First-principles data

* Sc3CuAu2In3 (P-62m): r2SCAN energy above hull 0.0 meV/atom, cohesive energy 4.01 eV/atom, states at Fermi level 0.23 per eV per atom, unenhanced Sommerfeld coefficient 4.86 mJ/(mol K²), density 8.83 g/cm³, formation energy with spin-orbit coupling -0.697 eV/atom
* TaIrCuAl (F-43m, cubic): r2SCAN lowest optical phonon at the zone centre (negative if imaginary) 104.3 cm⁻¹, mean linear thermal expansion coefficient at 300 K 9.684 10⁻⁶/K, mean Grüneisen parameter at 300 K 2.464, heat capacity at constant pressure at 300 K 95.64 J/(mol K), entropy at 298.15 K 143.68 J/(mol K)
* Ca8Pd2Ag (Cm, monoclinic): r2SCAN energy above hull 71 meV/atom, cohesive energy 2.82 eV/atom, states at Fermi level 0.68 per eV per atom, unenhanced Sommerfeld coefficient 17.6 mJ/(mol K²), density 3.05 g/cm³
* Ca2PI (R-3m, rhombohedral): PBEsol lowest optical phonon at the zone centre (negative if imaginary) 70.57 cm⁻¹, mean linear thermal expansion coefficient at 300 K 18.36 10⁻⁶/K, thermal expansion coefficient across the c axis at 300 K 15.85 10⁻⁶/K, thermal expansion coefficient along the c axis at 300 K 23.36 10⁻⁶/K, mean Grüneisen parameter at 300 K 1.466, heat capacity at constant pressure at 300 K 96.48 J/(mol K)
* LiRu2Si (Fm-3m, cubic): a learned potential, harmonic, at constant volume, without any electrons' part, on a structure that the potential relaxed and DFT didn't harmonic heat capacity at 298 K by a learned potential 84.0 J/(mol K)
* In4N3P (Cm): PET-OMAD-S (machine-learned potential) lowest optical phonon at the zone centre (negative if imaginary) 57.86 cm⁻¹, mean linear thermal expansion coefficient at 300 K 4.376 10⁻⁶/K, mean Grüneisen parameter at 300 K 0.703, heat capacity at constant pressure at 300 K 166.40 J/(mol K), entropy at 298.15 K 208.96 J/(mol K)
* KPr(SeO4)2 (P21/c): r2SCAN isochoric heat capacity (50 K) 55 J/(mol K), isochoric heat capacity (100 K) 119 J/(mol K), isochoric heat capacity (200 K) 186 J/(mol K), isochoric heat capacity (298 K) 223 J/(mol K), isochoric heat capacity (600 K) 272 J/(mol K), isochoric heat capacity (1000 K) 288 J/(mol K)
* HfPtSi (Pnma, orthorhombic): PET-OMAD-S (machine-learned potential) lowest optical phonon at the zone centre (negative if imaginary) 79.35 cm⁻¹, mean linear thermal expansion coefficient at 300 K 8.614 10⁻⁶/K, mean Grüneisen parameter at 300 K 2.024, heat capacity at constant pressure at 300 K 69.39 J/(mol K), entropy at 298.15 K 96.57 J/(mol K)
* ScTi2N3 (P-3m1): a learned potential, harmonic, on a structure that the potential relaxed and DFT didn't ratio of the lowest phonon gap's upper edge to its lower (1 if there is no gap) by a learned potential 1.16, zero-point energy by a learned potential 76.9 meV per atom, vibrational entropy at 298 K by a learned potential 82.8 J/(mol K)
* Ti2VSi2 (P4/mbm): r2SCAN energy above hull 56 meV/atom, cohesive energy 5.42 eV/atom, states at Fermi level 0.40 per eV per atom, unenhanced Sommerfeld coefficient 4.75 mJ/(mol K²), density 4.66 g/cm³
* amorphous Ti64Hf14Nb13Si9 oxide: r2SCAN+rVV10 (remark: a learned potential made the glass) vibrational entropy at 300 K 2.09 k_B per atom, zero-point energy 76.2 meV/atom
* ZrWMn (Imma): r2SCAN energy above hull 72 meV/atom, cohesive energy 5.71 eV/atom, states at Fermi level 0.52 per eV per atom, unenhanced Sommerfeld coefficient 3.66 mJ/(mol K²), density 10.81 g/cm³, formation energy with spin-orbit coupling -0.075 eV/atom
* CaHfBi2 (R3m): r2SCAN+rVV10 energy above hull 55 meV/atom, cohesive energy 4.08 eV/atom, states at Fermi level 0.25 per eV per atom, unenhanced Sommerfeld coefficient 2.32 mJ/(mol K²), density 8.87 g/cm³, formation energy with spin-orbit coupling -0.569 eV/atom
* CdSnSbP (Cc): r2SCAN, harmonic zero-point energy by r2SCAN 28.5 meV per atom, vibrational entropy at 298 K by r2SCAN 155.6 J/(mol K)
* AgInSnTe4 (I-4, tetragonal): r2SCAN+rVV10 isochoric heat capacity (50 K) 93.8 J/(mol K), isochoric heat capacity (100 K) 141.4 J/(mol K), isochoric heat capacity (200 K) 165.2 J/(mol K), isochoric heat capacity (298 K) 170.1 J/(mol K), isochoric heat capacity (600 K) 173.6 J/(mol K), isochoric heat capacity (1000 K) 174.3 J/(mol K)
* Li3CeSb2 (P-3m1, trigonal): r2SCAN vibrational entropy (50 K) 23.4 J/(mol K), vibrational entropy (100 K) 68.4 J/(mol K), vibrational entropy (200 K) 142.2 J/(mol K), vibrational entropy (298 K) 194.4 J/(mol K), vibrational entropy (600 K) 294.0 J/(mol K), vibrational entropy (1000 K) 369.0 J/(mol K)